Computed values

crystal; space group; theory; remark; result
TiSn3S6Te2; P3m1; rVV10; -; unit cell volume (Z = 1) 299.1 Å³
cubic magnesium hexafluorostannate (MgSnF6); No. 225; optB88-vdW; -; "unit cell volume 513.6 Å³; number of atoms in the cell 32"
B3 aluminum phosphide; -; GFN1-xTB (tight binding); -; unit cell volume (Z = 4) 172.1 Å³
tetragonal Cu3SnO4; No. 107; rev-vdW-DF2; -; "unit cell volume 220.4 Å³; number of formula units Z 2"
tetragonal BST50 (BaSrTi2O6); No. 123; DFT (PBE); -; unit cell volume (10 atoms) 125.8 Å³
monoclinic CsRb; No. 11; PET-MAD-S 1.6 (machine-learned potential); -; "unit cell volume 431.9 Å³; number of formula units Z 2"
HfTi4S10; P-3m1; rev-vdW-DF2; -; "unit cell volume 292.4 Å³; number of atoms in the cell 15"
double perovskite Sr2YOsO6; -; r2SCAN meta-GGA; -; "unit cell volume 275.8 Å³; number of atoms in the cell 20"
cubic Fr2PdH6; No. 225; r2SCAN meta-GGA; -; "unit cell volume 772.2 Å³; number of formula units Z 4"
Ti2SnC MAX phase; P63/mmc; r²SCAN+D4; -; "unit cell volume 118.2 Å³; number of atoms in the cell 8"
rhombohedral ordered GeTe0.25Se0.75; No. 160; DFT (PBEsol); -; unit cell volume (hexagonal axes, 24 atoms) 555.4 Å³
orthorhombic BaSr2CaO4; No. 65; DFT (PBEsol); -; unit cell volume (16 atoms) 269.7 Å³
monoclinic HgPb2Sn3Te5Se; No. 8; DFT (PBEsol); -; "unit cell volume 732.2 Å³; number of formula units Z 2"
hexagonal W2Ni3B; No. 194; r2SCAN meta-GGA; -; "unit cell volume 134.0 Å³; number of atoms in the cell 12; volume per atom 11.17 Å³"
orthorhombic LiLaCdP2; No. 47; DFT-LDA; -; "unit cell volume 93.20 Å³; number of atoms in the cell 5"
tetragonal ordered TiGa0.5Al0.5; No. 123; r2SCAN meta-GGA; -; "unit cell volume 62.84 Å³; number of atoms in the cell 4"
Co4Ni; I4/m; HSE06 hybrid DFT; doubtful: the cell isn't fully relaxed; "unit cell volume (Z = 2) 114.6 Å³; volume per atom 11.46 Å³"
cesium silver bismuth chloride double perovskite; -; optB86b-vdW; -; "unit cell volume 1242 Å³; number of formula units Z 4"
hexagonal PuRhAl; No. 189; DFT (PBEsol); not the ground state; unit cell volume (9 atoms) 164.9 Å³
monoclinic K2IBr3; No. 12; DFT (PBEsol); doubtful; "unit cell volume 492.8 Å³; number of formula units Z 2"
hexagonal vanadium diboride; -; DFT (PBE); -; "unit cell volume 23.55 Å³; number of atoms in the cell 3"
monoclinic Cs6RbKAu4P4; No. 8; DFT (PBEsol); -; "unit cell volume 1034 Å³; number of atoms in the cell 32; volume per atom 32.32 Å³"
monoclinic OsC2O2I2; No. 14; r²SCAN+rVV10; -; "unit cell volume 672.6 Å³; number of formula units Z 4; volume per atom 24.02 Å³"
rhombohedral SrPd4In2Al; No. 166; r2SCAN meta-GGA; -; "unit cell volume (hexagonal axes, 24 atoms) 476.4 Å³; volume per atom 19.85 Å³"